Calculated properties

We ran DFT-PBEsol on thallium monofluoride in Fm3̄m and found that its unit cell volume (Z = 4) is 168.0 Å³.